Calculated properties

* cristobalite-type BPO4 [I-4], Be on B's site: r2SCAN with HSE06 band edges (remark: further charges may be stable) unpaired electrons (charge 0) 1, unpaired electrons (charge -1) 0.00
* delafossite AgInO2 [R-3m, no. 166], In_i defect: r2SCAN with HSE06 band edges (remark: further charges may be stable) unpaired electrons (charge +2) 1, unpaired electrons (charge +1) 0.00
* RuAsTe [P21/c], N on Te's site: r2SCAN with HSE06 band edges unpaired electrons (charge +3) 0.00, unpaired electrons (charge +2) 1, unpaired electrons (charge +1) 0.00, unpaired electrons (charge -1) 0.00
* BiBO3 [P2_1/c, no. 14], B_i defect: r2SCAN with HSE06 band edges unpaired electrons (charge +3) 0.00, unpaired electrons (charge +2) 1, unpaired electrons (charge +1) 0.00, unpaired electrons (charge 0) 1, unpaired electrons (charge -1) 0.00
* ZnAlSbTe [R3m, no. 160], Si_Al defect: r2SCAN+rVV10 with HSE06 band edges unpaired electrons (charge +1) 0.00, unpaired electrons (charge 0) 1, unpaired electrons (charge -1) 0.00
* WO3 [P-421m], Nb on W's site: r2SCAN with HSE06 band edges (remark: The perfect crystal gains by a distortion that a defect or a carrier set off in another calculation, so it is probably unstable at 0 K, and these numbers are for the undistorted form) unpaired electrons (charge +2) 1, unpaired electrons (charge +1) 0.00, unpaired electrons (charge -1) 0.00
* Sr2NbN3 [C2/c, no. 15], Nb_Sr defect, 8f site at (0.23, 0.12, 0.42): r2SCAN with HSE06 band edges unpaired electrons (charge +3) 0.00, unpaired electrons (charge +2) 1, unpaired electrons (charge +1) 2, unpaired electrons (charge 0) 3, unpaired electrons (charge -1) 0.00
* BiScTe3 [R3m], interstitial Bi: r2SCAN+rVV10 with HSE06 band edges (remark: further charges may be stable) unpaired electrons (charge +3) 0.00, unpaired electrons (charge +2) 1, unpaired electrons (charge +1) 0.00, unpaired electrons (charge -1) 0.00
* BaGeOF4 [Pbcm], Al on Ge's site: r2SCAN with HSE06 band edges (remark: further charges may be stable) unpaired electrons (charge 0) 1, unpaired electrons (charge -1) 0.00
* Sr2Sn [Pnma, no. 62], Sn_i defect: r2SCAN with HSE06 band edges unpaired electrons (charge +1) 1, unpaired electrons (charge -1) 1, unpaired electrons (charge -2) 0.00
* rock-salt BaS, K_Ba defect: r2SCAN+rVV10 with HSE06 band edges (remark: further charges may be stable) unpaired electrons (charge 0) 1, unpaired electrons (charge -1) 0.00
* BaSn2O3 [C2/c, no. 15], La_Ba defect: r2SCAN with HSE06 band edges (remark: further charges may be stable) unpaired electrons (charge +1) 0.00, unpaired electrons (charge 0) 1
* Sr2Bi2O5 [P2_1/m, no. 11], Sr_Bi defect, 2e (0.62, 0.25, 0.04): r2SCAN with HSE06 band edges (remark: further charges may be stable) unpaired electrons (charge +2) 1, unpaired electrons (charge +1) 0.00, unpaired electrons (charge -1) 0.00
* LaBiO4 [C2/c, no. 15], Sn_Bi defect: r2SCAN with HSE06 band edges (remark: further charges may be stable) unpaired electrons (charge +3) 0.00, unpaired electrons (charge 0) 1, unpaired electrons (charge -1) 0.00
* GeS [P2_1/m, no. 11], Ge_S defect: r2SCAN+rVV10 with HSE06 band edges (remark: further charges may be stable; The perfect crystal gains by a distortion that a defect or a carrier set off in another calculation, so it is probably unstable at 0 K, and these numbers are for the undistorted form) unpaired electrons (charge 0) 0.00, unpaired electrons (charge -1) 1, unpaired electrons (charge -2) 0.00
* Cu6Zn3Sn3Se4S8 [Cm, no. 8], Vac_Sn defect, on the 2a site, fractional coordinates 0.33, 0, 0.17: r2SCAN with HSE06 band edges unpaired electrons (charge -2) 2